Computed values

According to r²SCAN, La2NTeF (space group I-4m2) has a mean onsite force constant of the lanthanum atoms of 156 N/m, a mean onsite force constant of the nitrogen atoms of 130 N/m, a mean onsite force constant of the tellurium atoms of 54 N/m and a mean onsite force constant of the fluorine atoms of 118 N/m.
According to r2SCAN+rVV10, FeS (space group Cmme) has a mean onsite force constant of the iron atoms of 162 N/m and a mean onsite force constant of the sulfur atoms of 148 N/m.
At the r2SCAN+rVV10 level, ordered W0.25Mo0.75SeS (space group P3m1) shows a mean onsite force constant of the tungsten atoms of 399 N/m, a mean onsite force constant of the molybdenum atoms of 384 N/m, a mean onsite force constant of the selenium atoms of 207 N/m and a mean onsite force constant of the sulfur atoms of 197 N/m.
At the r2SCAN+U level, InCr(BO3)2 (space group R-3) shows a mean onsite force constant of the indium atoms of 253 N/m, a mean onsite force constant of the chromium atoms of 371 N/m, a mean onsite force constant of the boron atoms of 619 N/m and a mean onsite force constant of the oxygen atoms of 353 N/m.